Computed values

[r2SCAN+rVV10] C12H34Cl2N4O2P2Pt (space group P-1): chlorine 3p occupation number per atom = 5.7, mean energy of the filled chlorine 3p states measured from the valence band edge = -0.73 eV
[r2SCAN meta-GGA] ordered AuIn1.5Ga4.5 (space group Immm): gold 5d occupation number per atom = 9.5, occupied Au 5d band center relative to the Fermi level = -5.37 eV, indium 5s occupation number per atom = 1.3, occupied In 5s band center relative to the Fermi level = -4.09 eV, indium 5p occupation number per atom = 1.4, occupied In 5p band center relative to the Fermi level = -4.29 eV
[r2SCAN meta-GGA] Ag2Cr2GeS6 (space group C2/m): silver 4d occupation number per atom = 9.8, mean energy of the filled silver 4d states measured from the valence band edge = -3.41 eV, chromium 3d occupation number per atom = 4.7, mean energy of the filled chromium 3d states measured from the valence band edge = -2.00 eV, germanium 4s occupation number per atom = 1.3, mean energy of the filled germanium 4s states measured from the valence band edge = -9.29 eV
[r2SCAN+rVV10] PdPtBi4 (space group P4/mmm): bismuth 6p occupation number per atom = 3.1, occupied Bi 6p band center relative to the Fermi level = -3.32 eV
[r2SCAN meta-GGA] Sc3Ru2In3 (space group P-62m): scandium 3d occupation number per atom = 1.8, occupied Sc 3d band center relative to the Fermi level = -1.82 eV, ruthenium 4d occupation number per atom = 7.6, occupied Ru 4d band center relative to the Fermi level = -1.80 eV, indium 5s occupation number per atom = 1.2, occupied In 5s band center relative to the Fermi level = -5.84 eV
[r2SCAN meta-GGA] Mg4PtSn3 (space group P4/mmm): platinum 5d occupation number per atom = 9.4, occupied Pt 5d band center relative to the Fermi level = -3.37 eV, tin 5s occupation number per atom = 1.7, occupied Sn 5s band center relative to the Fermi level = -7.22 eV, tin 5p occupation number per atom = 3.3, occupied Sn 5p band center relative to the Fermi level = -3.17 eV
[r2SCAN meta-GGA] TiFeAs (space group P4/nmm): arsenic 4p occupation number per atom = 4.0, occupied As 4p band center relative to the Fermi level = -4.81 eV
[r2SCAN meta-GGA] KCr5Se8 (space group C2/m): potassium 3p occupation number per atom = 6.0, mean energy of the filled potassium 3p states measured from the valence band edge = -14.63 eV, chromium 3d occupation number per atom = 4.7, mean energy of the filled chromium 3d states measured from the valence band edge = -2.37 eV, selenium 4p occupation number per atom = 4.7, mean energy of the filled selenium 4p states measured from the valence band edge = -3.04 eV